Calculated properties

TiBe (space group Cmcm) was studied in DFT-r2SCAN, where its calculated E_gap equals 0.00 eV.
Li₂TiH₆ (space group P6̄2m, no. 189) was studied in r2SCAN, static, by perturbation theory, where its powder average of the second-order non-linear coefficient d at zero frequency equals 2.36 pm/V and its maximum static SHG coefficient for parallel polarizations equals 3.42 pm/V.
Within PBE segregation energy in McLean's isotherm, Cu with 0.09% Zr, 200 nm grains and Σ5(310) boundaries is found to have a solute concentration in the bulk of the grains of 0.033 at%.
TiSi3C4 (space group P3m1) was studied in DFT (LDA), where its reciprocal of the direction-averaged inverse hole effective mass equals 0.745 m₀.
Li₂La₂AsI₅ (space group Cmmm, no. 65) was studied in r2SCAN+rVV10, where its CBM effective mass equals 0.28 m₀.
Within PET-OMAD-S (machine-learned potential), Ir₃Ni (space group P6̄m2, no. 187) is found to have a GH of 153.0 GPa, a Hill Young's modulus EH of 397.6 GPa, an elastic stiffness constant C11 of 614.4 GPa, an elastic stiffness constant C12 of 195.1 GPa, an elastic stiffness constant C13 of 210.4 GPa and an elastic stiffness constant C33 of 520.3 GPa.
Within DFT-PBEsol, α-BeSO₄ is found to have an isotropically averaged refractive index n(λ → ∞) of 1.554 and an optical anisotropy Δn (ne − no) of 0.008.
Within DFT-r2SCAN, RhIrO4 (space group P2/c) is found to have an atomic volume of 10.4 Å³ per atom.
Within r2SCAN+rVV10, KCuTe₂ (space group P4/nmm, no. 129) is found to have a smallest principal value of ħω_p of 0.21 eV, a fraction of incident solar radiation absorbed by a flat surface of 43 %, a plasmonic figure of merit −ε′/ε″ at 633 nm of 1.32 and a R(633 nm) of 61 %.
Within MACE-MPA-0 (machine-learned potential), WSiC₂ (space group P3m1, no. 156) is found to have an atomic volume of 11.6 Å³ per atom.
NaAgI₂ (space group Cmmm, no. 65) was studied in DFT-HSE06, where its calculated E_gap equals 2.31 eV.
BN (space group Amm2) was studied in r2SCAN+D4, where its static k value equals 6.1. In the lab, BN (phase not stated) shows a static permittivity of 7.1 (298 K, from infrared measurement).